{"compound": "triclinic C14H16N6NiO4S2", "space_group": "P-1", "method": "r2SCAN+rVV10", "nearest-neighbour C–S distance [Å]": 1.63, "nearest-neighbour Ni–N distance [Å]": 2.02}